Formula	Space group	Functional	Remark	Result
PdSi	P213	r2SCAN meta-GGA	-	volume of the unit cell 113.4 Å³; number of atoms in the cell 8
FeHoC2	Amm2, no. 38	r2SCAN meta-GGA	-	unit cell volume (Z = 2) 96.72 Å³
KLuTe2	R-3m	DFT-LDA	-	volume of the conventional unit cell (hexagonal axes, Z = 3) 378.6 Å³
CuPd7	Fm-3m, no. 225	GGA-PBEsol	-	volume of the unit cell (32 atoms) 454.5 Å³; volume per atom 14.20 Å³
WCrN2	P6_3/mmc, no. 194	GGA-PBE	doubtful	unit-cell volume (8 atoms) 74.66 Å³
Hg2Mg3STe4	R3m, no. 160	HISS	-	unit-cell volume (hexagonal axes) 952.3 Å³; number of formula units Z 3; volume per atom 31.74 Å³
PbCu2MgSe4	I-4, no. 82	GGA-PBEsol	-	volume of the unit cell (16 atoms) 390.8 Å³
RhCoTe2Br2	Pm, no. 6	rVV10	-	volume of the unit cell (6 atoms) 150.7 Å³
ordered Sc0.5Al0.5N	R3m, no. 160	PET-OMAD-S (machine-learned potential)	-	unit cell volume (hexagonal axes) 147.9 Å³; number of atoms in the cell 12; volume per atom 12.33 Å³
Ca(NH2)2	P21/c	r²SCAN+rVV10	-	unit-cell volume (28 atoms) 262.6 Å³; volume per atom 9.380 Å³
HgPd12Th3	Im-3m, no. 229	r2SCAN meta-GGA	-	volume of the conventional unit cell (Z = 2) 570.2 Å³
Ag2BaGe2	I4/mmm, no. 139	SevenNet-l3i5 (machine-learned potential)	-	conventional cell volume 237.7 Å³; number of atoms in the cell 10
Sn2BaGe2	I4/mmm, no. 139	r2SCAN meta-GGA	-	unit cell volume 286.4 Å³; number of formula units Z 2
L12 PtAu3	Pm-3m	GGA-PBEsol	-	unit-cell volume 65.87 Å³; number of formula units Z 1
Ni3Cu	Pm-3m	r2SCAN meta-GGA	-	volume of the unit cell 42.76 Å³; number of formula units Z 1
A15 AuTa3	-	r2SCAN meta-GGA	-	unit cell volume (8 atoms) 141.7 Å³
CdSc3N	Pm-3m, no. 221	r2SCAN meta-GGA	-	unit cell volume (5 atoms) 88.40 Å³
Cr6InTe8	P-3m1, no. 164	r2SCAN meta-GGA	-	conventional cell volume (Z = 1) 383.4 Å³
Sc3YB8	P6/mmm, no. 191	r2SCAN meta-GGA	-	unit cell volume (12 atoms) 127.7 Å³
Ir4Fe5	I4/mmm, no. 139	GGA-PBEsol	-	volume of the conventional unit cell 220.3 Å³; number of atoms in the cell 18; volume per atom 12.24 Å³
Zn3NiFeV	I4/mmm, no. 139	GGA-PBEsol	doubtful	conventional cell volume (Z = 4) 295.4 Å³
Sn2CuIrHf2	I-42d, no. 122	HSE06 hybrid DFT	-	unit cell volume 489.6 Å³; number of atoms in the cell 24
Al3FeMn2	P4/mmm, no. 123	GGA-PBEsol	-	volume of the unit cell (Z = 1) 72.84 Å³; volume per atom 12.14 Å³
SnCuNi2	Fm-3m, no. 225	DFT-LDA	-	unit cell volume (16 atoms) 199.1 Å³